Computed values

BiRuO4 [Cmcm] by DFT (r2SCAN) → elastic tensor component C11 364 GPa, elastic tensor component C12 76.1 GPa, elastic tensor component C13 129 GPa, elastic tensor component C22 192 GPa, elastic tensor component C23 55.8 GPa, elastic tensor component C33 219 GPa
Gd₂RuPt [P4/mmm, tetragonal] by DFT (r2SCAN) → atomic volume 20.8 Å³ per atom
Zn2CoO4 [P4122] by r2SCAN+U → compression modulus 185 GPa
Mg₅CdO₆ [C2/m, monoclinic], O self-interstitial, Δμ at the growth limit of lowest defect ΔHf by r2SCAN with HSE06 band edges (remark: further charges may be stable) → defect formation energy ΔHD,q (q = 0, EF = EV) 2.96 eV, defect formation energy ΔHD,q (q = -1, EF = EV) 6.33 eV, defect formation energy ΔHD,q (q = -2, EF = EV) 10.16 eV
magnesium scandium sulfide thiospinel, substitutional Co impurity at the Mg site by r2SCAN with HSE06 band edges → (+/0) donor level above the valence band 0.32 eV, (+/0) donor level below the conduction band 2.31 eV, (0/-) acceptor level above the valence band 2.33 eV, (0/-) acceptor level below the conduction band 0.30 eV
MgFeGeO₄ [Imma, orthorhombic] by r2SCAN+U → Ge a-axis RMS displacement at 298 K 0.056 Å, rms displacement of Ge along the b axis at 298 K 0.056 Å, √⟨u_c²⟩ of Ge at 298 K 0.056 Å, O a-axis RMS displacement at 298 K 0.070 Å, rms displacement of O along the b axis at 298 K 0.070 Å, √⟨u_c²⟩ of O at 298 K 0.070 Å
SrZn2Ge2 [I4/mmm], neutral Zn vacancy, Zn-rich by DFT (r2SCAN) → unrelaxed defect formation energy 0.39 eV
Ba3CeRe2N8 [P-3m1] by r2SCAN + SOC → r2SCAN band gap with spin-orbit coupling 1.36 eV